We ran hybrid DFT (HSE06) on Au3Ni in P63/mmc, hexagonal and found that its volume of the conventional unit cell is 126.8 Å³ and its number of atoms in the cell is 8.

When PbMgS2 in R3m, rhombohedral is calculated with optB88-vdW, the unit cell volume (hexagonal axes) is 345.6 Å³, the number of formula units Z is 3 and the volume per atom is 28.80 Å³.

We ran DFT (r2SCAN) on Zr3TaV4Ge4 in I4mm, tetragonal and found that its unit-cell volume (Z = 2) is 392.9 Å³ and its volume per atom is 16.37 Å³.

When NiSnCl6 in R-3 is calculated with DFT (PBEsol), the conventional cell volume (hexagonal axes, 24 atoms) is 519.7 Å³.

We ran DFT (PBEsol) on Ca2HfSe4 in I4/mmm, tetragonal and found that its cell volume V is 379.9 Å³, its number of formula units Z is 2 and its volume per atom is 27.13 Å³.

When bcc Fe in Im-3m, cubic is calculated with DFT (PBEsol), the volume of the conventional unit cell is 21.89 Å³ and the number of atoms in the cell is 2.

We ran GFN1-xTB (tight binding) on α-Si3N4 in P31c, trigonal and found that its unit cell volume is 320.0 Å³ and its number of atoms in the cell is 28.

When SnSi3 in I-42d is calculated with DFT (PBEsol), the unit-cell volume is 287.9 Å³ and the number of atoms in the cell is 16.

When BePbS2 in Pmc21, orthorhombic is calculated with PBEsol+U, the cell volume (Z = 2) is 179.1 Å³.

When Na4CaSb2 in R-3m, rhombohedral is calculated with r2SCAN+rVV10, the unit cell volume (hexagonal axes) is 589.7 Å³, the number of atoms in the cell is 21 and the volume per atom is 28.08 Å³.

When RbCuBeTe2 in Cmme, orthorhombic is calculated with r2SCAN+rVV10, the unit cell volume (Z = 4) is 518.4 Å³.

We ran DFT (r2SCAN) on Pt2Ag2Au3 in C2/m and found that its cell volume (14 atoms) is 233.8 Å³.